DFT results

We ran PBEsol+DMFT at 600 K with a fixed double counting, paramagnetic on orthorhombic VCoSi (space group Pnma, No. 62) and found that its paramagnet's gap by DMFT is 0.0 eV, its mass enhancement by DMFT is 1.39, its electronic heat capacity coefficient γ by DMFT, per formula unit is 3.8 mJ/(mol K²), its largest instantaneous local moment along one axis by DMFT is 1.91 μB and its paramagnet's largest lasting local moment along one axis by DMFT is 0.28 μB.